Simulation summary

formula; space group; system; method; remark; result
BaCaSi; P4/nmm; holes; HSE06 with spin–orbit coupling; -; "Seebeck coefficient at 600 K (doping 1e+18 per cm³) -10 μV/K; Seebeck coefficient at 600 K (doping 1e+19 per cm³) 457 μV/K; Seebeck coefficient at 600 K (doping 1e+20 per cm³) 290 μV/K; Seebeck coefficient at 600 K (doping 1e+21 per cm³) 127 μV/K"
Cs3TiF7; P4/mbm; holes; HSE06 with spin–orbit coupling; -; "Seebeck coefficient at 600 K (doping 1e+18 per cm³) 836 μV/K; Seebeck coefficient at 600 K (doping 1e+19 per cm³) 638 μV/K; Seebeck coefficient at 600 K (doping 1e+20 per cm³) 439 μV/K; Seebeck coefficient at 600 K (doping 1e+21 per cm³) 238 μV/K"
Sn3GeO8; Immm; electrons; r2SCAN with spin–orbit coupling; -; "Seebeck coefficient at 600 K (doping 1e+18 per cm³) -392 μV/K; Seebeck coefficient at 600 K (doping 1e+19 per cm³) -203 μV/K; Seebeck coefficient at 600 K (doping 1e+20 per cm³) -65 μV/K"
rhombohedral HgInAsSe; R3m; electron transport; r2SCAN with spin–orbit coupling; The undoped crystal's own electrons and holes change the coefficient by 10 μV/K or more up to 10¹⁸ per cm³ at 300 K, up to 10¹⁸ at 600 K and up to 10¹⁹ at 900 K, and the second set's often at heavier doping and lower temperature too. Those values hang on the gap, and on giving electrons and holes the same relaxation time. r2SCAN can close a real gap; "Seebeck coefficient at 600 K (doping 1e+18 per cm³) -71 μV/K; Seebeck coefficient at 600 K (doping 1e+19 per cm³) -81 μV/K"
hexagonal CaSO4; P6_222; electron transport; HSE06 with spin–orbit coupling; -; "Seebeck coefficient at 600 K (doping 1e+18 per cm³) -524 μV/K; Seebeck coefficient at 600 K (doping 1e+19 per cm³) -328 μV/K; Seebeck coefficient at 600 K (doping 1e+20 per cm³) -147 μV/K"
marcasite-type OsAs2; -; electron transport; r2SCAN with spin–orbit coupling; The undoped crystal's own electrons and holes change the coefficient by 10 μV/K or more up to 10¹⁸ per cm³ at 600 K and up to 10¹⁹ at 900 K, and the second set's often at heavier doping and lower temperature too. Those values hang on the gap, and on giving electrons and holes the same relaxation time. r2SCAN usually makes a gap too narrow. HSE06 gives these bands a gap of 1.20 eV; "Seebeck coefficient at 600 K (doping 1e+18 per cm³) -675 μV/K; Seebeck coefficient at 600 K (doping 1e+19 per cm³) -513 μV/K; Seebeck coefficient at 600 K (doping 1e+20 per cm³) -318 μV/K; Seebeck coefficient at 600 K (doping 1e+21 per cm³) -139 μV/K"
monoclinic YTa3N6; P2_1/m; hole transport; r2SCAN with spin–orbit coupling; The undoped crystal's own electrons and holes change the coefficient by 10 μV/K or more up to 10¹⁹ per cm³ at 900 K, and the second set's often at heavier doping and lower temperature too. Those values hang on the gap, and on giving electrons and holes the same relaxation time. r2SCAN usually makes a gap too narrow. HSE06 gives these bands a gap of 1.29 eV; "Seebeck coefficient at 600 K (doping 1e+18 per cm³) 635 μV/K; Seebeck coefficient at 600 K (doping 1e+19 per cm³) 441 μV/K; Seebeck coefficient at 600 K (doping 1e+20 per cm³) 252 μV/K; Seebeck coefficient at 600 K (doping 1e+21 per cm³) 98 μV/K"
molybdomenite (PbSeO3); -; electron transport; HSE06 with spin–orbit coupling; -; "Seebeck coefficient at 600 K (doping 1e+18 per cm³) -541 μV/K; Seebeck coefficient at 600 K (doping 1e+19 per cm³) -345 μV/K; Seebeck coefficient at 600 K (doping 1e+20 per cm³) -163 μV/K; Seebeck coefficient at 600 K (doping 1e+21 per cm³) -69 μV/K"
Cs2GeSe4; C2/m; holes; r2SCAN with spin–orbit coupling; -; "Seebeck coefficient at 600 K (doping 1e+18 per cm³) 632 μV/K; Seebeck coefficient at 600 K (doping 1e+19 per cm³) 434 μV/K; Seebeck coefficient at 600 K (doping 1e+20 per cm³) 238 μV/K; Seebeck coefficient at 600 K (doping 1e+21 per cm³) 54 μV/K"
rhombohedral Hf3ZrS8; R-3m; electron transport; HSE06 with spin–orbit coupling; -; "Seebeck coefficient at 600 K (doping 1e+18 per cm³) -630 μV/K; Seebeck coefficient at 600 K (doping 1e+19 per cm³) -433 μV/K; Seebeck coefficient at 600 K (doping 1e+20 per cm³) -242 μV/K; Seebeck coefficient at 600 K (doping 1e+21 per cm³) -88 μV/K"
cubic Li3AlN2; Ia-3; hole transport; r2SCAN with spin–orbit coupling; -; "Seebeck coefficient at 600 K (doping 1e+18 per cm³) 804 μV/K; Seebeck coefficient at 600 K (doping 1e+19 per cm³) 606 μV/K; Seebeck coefficient at 600 K (doping 1e+20 per cm³) 408 μV/K; Seebeck coefficient at 600 K (doping 1e+21 per cm³) 209 μV/K"
tetragonal Ba2YO3F; P4/nmm; hole transport; r2SCAN with spin–orbit coupling; -; "Seebeck coefficient at 600 K (doping 1e+18 per cm³) 726 μV/K; Seebeck coefficient at 600 K (doping 1e+19 per cm³) 528 μV/K; Seebeck coefficient at 600 K (doping 1e+20 per cm³) 334 μV/K; Seebeck coefficient at 600 K (doping 1e+21 per cm³) 164 μV/K"